First-principles data

[GGA-PBEsol] Ta3VO10 [Amm2], +4.5% shear strain between [001] and [100] (remark: doubtful): mh* (harmonic average over directions) = 9.173 mₑ
[r²SCAN] CaCN2 [R-3m], at 6 GPa: mh* (harmonic average over directions) = 0.809 mₑ
[GGA-PBEsol] Sc2AlN3 [I4/mmm], +4.5% uniaxial strain along [001] (remark: doubtful: the gap is so narrow that the bands may be inverted): mh* (harmonic average over directions) = 0.321 mₑ
[PBE+D3] Cs3RbGa4S8 [C2]: mh* (harmonic average over directions) = 2.071 mₑ, E_mix (ref. CsGaS2 and RbGaS2, both C2/c) = 2.085 meV atom⁻¹
[GGA-PBEsol] Hf2SnGeO8 [Cmmm], +1% biaxial strain in the (001) plane: mh* (harmonic average over directions) = 1.764 mₑ, E(ε) − E(0) = 2.364 meV atom⁻¹, mean biaxial stress (tension positive) = 3.564 GPa
[DFT-LDA] Si5GeN8 [Cc]: mh* (harmonic average over directions) = 1.391 mₑ
[GGA-PBEsol] Al2AsP [P-4m2]: mh* (harmonic average over directions) = 0.283 mₑ, shear modulus (VRH average) = 42.50 GPa, Young's modulus (Voigt–Reuss–Hill average) = 108.2 GPa, maximum zone-centre phonon frequency ω_max of the modelled cell = 412.9 cm^-1, E_mix (ref. AlAs and AlP, both F-43m) = 6.868 meV atom⁻¹, Poisson's ratio νH in the Hill approximation = 0.273
[GGA-PBE] CaMg3S4 [Pm-3m]: mh* (harmonic average over directions) = 0.473 mₑ, E_mix (ref. CaS and MgS, both Fm-3m) = 62.20 meV atom⁻¹